First-principles data

- Cu3Pd3CoMn in #115: DFT-PBEsol conventional cell volume (8 atoms) 103.4 Å³, volume per atom 12.92 Å³
- TiW4 in I4/m: r²SCAN+SOC conventional cell volume 158.4 Å³, number of formula units Z 2
- Mg2Fe3Al in R-3m: DFT-PBEsol conventional cell volume (hexagonal axes, Z = 3) 253.6 Å³, volume per atom 14.09 Å³
- InRuZr2 in #123: AM05 conventional cell volume (4 atoms) 77.84 Å³
- CoAl7MoTa2 in #8: DFT-PBEsol conventional cell volume 329.0 Å³, number of formula units Z 2
- K2Ni2O3 in P21/c: r²SCAN+U conventional cell volume (Z = 2) 205.4 Å³, volume per atom 14.67 Å³
- MgNiZrO4 in P4122: r²SCAN+U conventional cell volume 326.8 Å³, number of formula units Z 4, volume per atom 11.67 Å³
- VCuNaO4 in #95: PBE+U conventional cell volume 314.4 Å³, number of formula units Z 4
- TaGeSb in P4/nmm: revTPSS conventional cell volume (6 atoms) 112.9 Å³
- Hg2Pd5Sb in #123: DFT-r2SCAN conventional cell volume (Z = 1) 134.8 Å³, volume per atom 16.85 Å³
- Ni2Fe2CeSi in #65: DFT-r2SCAN conventional cell volume 172.2 Å³, number of atoms in the cell 12
- V2TiGe2 in #127: DFT-PBEsol conventional cell volume (10 atoms) 142.4 Å³
- wurtzite CuI in P63mc: SevenNet-l3i5+D3(BJ) (machine-learned potential) conventional cell volume 105.8 Å³, number of atoms in the cell 4
- ZrAl2PbO6 in #123: MACE-MPA-0 (machine-learned potential) conventional cell volume 105.5 Å³, number of atoms in the cell 10, volume per atom 10.55 Å³
- WHfBaO6 in #149: DFT-r2SCAN conventional cell volume 142.2 Å³, number of formula units Z 1, volume per atom 15.80 Å³
- InMoN2 in R-3m: PET-OMAD-S (machine-learned potential) conventional cell volume (hexagonal axes, 12 atoms) 150.2 Å³
- tetragonal tungstic oxide in #129: PET-OMat-S (machine-learned potential) conventional cell volume (8 atoms) 114.8 Å³
- ordered Hg0.8Zn0.2Se in #160: DFT-r2SCAN conventional cell volume (hexagonal axes, 30 atoms) 843.6 Å³
- Al2GaLi3O6 in #12: DFT-PBEsol conventional cell volume (24 atoms) 199.8 Å³
- Li2NaO9 in #44: DFT-HSE06 conventional cell volume (24 atoms) 254.8 Å³
- silver metaborate in #15: DFT-r2SCAN conventional cell volume 195.1 Å³, number of atoms in the cell 16
- La3AlC in Pm-3m: r²SCAN+rVV10 conventional cell volume (5 atoms) 140.5 Å³
- GeSc2S2Te2 in #119: PET-OMat-S (machine-learned potential) conventional cell volume (Z = 2) 348.1 Å³
- Mg2BaSi2O7 in #15: PET-OMAD-S (machine-learned potential) conventional cell volume (96 atoms) 1260 Å³
- WAlBaNaO6 in #129: DFT-r2SCAN conventional cell volume (20 atoms) 231.8 Å³
- caesium sulphate in #62: rVV10 conventional cell volume 558.9 Å³, number of formula units Z 4
- Ga5P3As2 in #160: DFT-PBEsol conventional cell volume (hexagonal axes) 632.6 Å³, number of formula units Z 3
- DySe in Fm-3m: SevenNet-0 (machine-learned potential) conventional cell volume (8 atoms) 191.2 Å³
- BiCrMg2O6 in #63: PBE+U conventional cell volume 549.2 Å³, number of formula units Z 4, volume per atom 13.73 Å³
- sudburyite (palladium monoantimonide) in #194: DFT-PBEsol conventional cell volume (4 atoms) 80.54 Å³, volume per atom 20.13 Å³
- BaSeS in Cc: MACE-MPA-0 (machine-learned potential) conventional cell volume 392.1 Å³, number of atoms in the cell 12, volume per atom 32.68 Å³
- half-Heusler LiMgBi in F-43m: DFT-HSE06 conventional cell volume (Z = 4) 310.0 Å³